Computed values

formula  symmetry  case  method  remark  result
BaAg2O2  I41/amd  -  GGA-PBEsol  without LO-TO splitting  highest zone-center phonon frequency 526 cm-1
K2 Pa1 Te4 Tl1  P2/m  -  r2SCAN+rVV10 shifted to the HSE06 gap  -  refractive index at long wavelengths 2.66; electronic permittivity 7.08; refractive index at 589 nm 3.25; birefringence at long wavelengths 0.449; birefringence at 589 nm 0.867; onset of direct absorption at 1 per μm 1.76 eV
C4 Hf6 Zn1  Cmcm  -  r²SCAN  -  mean Bader basin volume (Hf) 13.2 Å³; mean Bader basin volume (Zn) 22.6 Å³; mean Bader basin volume (C) 14.3 Å³
C₂H₄ONF  P1̄  -  r2SCAN+rVV10 shifted to the HSE06 gap  -  refractive index at 589 nm (at 32° from c) 1.44; refractive index at 589 nm (at 40° from b) 1.57; refractive index at 589 nm (at 7° from a) 1.70
C2 N2 Ni1 S1 Se1  Cm  uniaxially strained by +1.5% along [010]  HSE06  -  computed band gap 2.38 eV
Pd3Al  I4/mmm  -  PET-OMAD-S (machine-learned potential)  -  shear modulus (Hill average) 45.16 GPa; Young's modulus (Hill average) 124.8 GPa; elastic constant C11 199.2 GPa; elastic constant C12 159.3 GPa; elastic constant C13 165.8 GPa; elastic constant C33 214.5 GPa
Si2ON2  Cmc21  La on Si's site  r2SCAN with HSE06 band edges  further charges may be stable  zero phonon line (electron capture at charge 0) 4.55 eV; mean phonon energy (electron capture at charge 0) 87 meV; emission width at 300 K (electron capture at charge 0) 0.80 eV
Fe1 Mo1 N2  P6₃/mmc  -  r²SCAN  -  volume 9.7 Å³/atom